Calculated properties

Ta₃C₂ (Pbcn)
functional: a learned potential, on a structure that the potential relaxed and DFT didn't
equilibrium volume V_0 from ML force field relaxation only (no DFT relaxation): 12.70 Å^3/atom
ΔE_f with both energy and relaxation from an ML potential instead of DFT: -0.464 eV/atom
ΔE_MLIP vs. competing phases (MLIP-relaxed, not DFT-relaxed): 275 meV/atom

Sn₂FeTa₆ (P-62m)
functional: r2SCAN
electric field gradient V_zz at Fe: 2.71 ×10²¹ V/m²
electric field gradient asymmetry η at the iron nucleus: 0.00
electric field gradient V_zz at Sn: 8.93 ×10²¹ V/m²
electric field gradient asymmetry η at the tin nucleus: 0.00

MoSiGe (P3₂12)
functional: rev-vdW-DF2
softest optical mode frequency at q = 0 (negative if unstable): 147.2 cm-1

FeHf₂As₂ (P6₃/mmc)
functional: r2SCAN
mean Bader charge on hafnium atoms: 1.62 e
mean Bader charge on iron atoms: -0.36 e
mean Bader charge on arsenic atoms: -1.44 e